Task: estimate the r2SCAN with HSE06 band edges result for an Al substitutional on Ti in ZrTiO4 (zirconium titanate) (No. 13).
Answer: ZPL (e⁻ capture at q = 0) 3.75 eV, dFC (electron capture, initial charge state 0) 1.09 eV, average vibrational quantum for electron capture by a centre of charge 0 57 meV, lower limit of the Huang-Rhys parameter for electron capture at q = 0 19.1 and peak photon energy emitted if electron capture by the 0 charge state is radiative 2.66 eV

Q: What does r2SCAN meta-GGA give for MnAu3Al (No. 11)?
A: The ρ is 13.62 g cm⁻³, the E_hull (compound itself excluded from the hull) is 9 meV atom⁻¹, the energy of cohesion is 3.74 eV per atom and the Fermi-level density of states is 0.26 per eV per atom.

Q: What does HSE06 hybrid DFT give for C54 TiGe2 (Fddd) (-1.5% uniaxial strain along [001])?
A: The lowest q = 0 optical phonon frequency ν_opt (minus sign if imaginary) is 94.66 cm^-1.

Q: What does M06-SX give for Ag3NbS3Se (No. 160)?
A: The theoretical band gap Eg is 2.77 eV.

Q: What does r2SCAN with spin–orbit coupling give for electrons in CuGaTeSe (Cc) (remark: The undoped crystal's own electrons and holes change the coefficient by 10 μV/K or more up to 10¹⁸ per cm³ at 900 K, and the second set's often at heavier doping and lower temperature too. Those values hang on the gap, and on giving electrons and holes the same relaxation time. r2SCAN usually makes a gap too narrow. HSE06 gives these bands a gap of 1.26 eV)?
A: The S (900 K, doping 1e+18 cm⁻³) is -338 uV/K, the S (900 K, doping 1e+19 cm⁻³) is -222 uV/K and the S (900 K, doping 1e+20 cm⁻³) is -156 uV/K.

Task: estimate the r2SCAN meta-GGA result for Zr3PdPt2ZnAl2 (No. 38).
Answer: small-sphere absorption in water over the 400–700 nm range 14 μm²/μm³ and small-sphere absorption in water over the 700–1350 nm range 4.2 μm²/μm³

Task: estimate the r2SCAN with HSE06 band edges result for a P substitutional on Si in gittinsite (CaZrSi2O7) (growth conditions giving the lowest defect formation energy).
Answer: formation energy in the +1 charge state with the Fermi level at the valence band maximum -3.35 eV, formation energy in the 0 charge state with the Fermi level at the valence band maximum 1.80 eV, formation energy in the -1 charge state with the Fermi level at the valence band maximum 7.58 eV, formation energy in the -2 charge state with the Fermi level at the valence band maximum 13.83 eV and formation energy in the -3 charge state with the Fermi level at the valence band maximum 20.28 eV

Task: estimate the r2SCAN meta-GGA result for RbBrO4 (rubidium perbromate) (No. 62) (remark: without LO-TO splitting).
Answer: highest phonon wavenumber at q = 0 (without LO–TO splitting) 926 cm^-1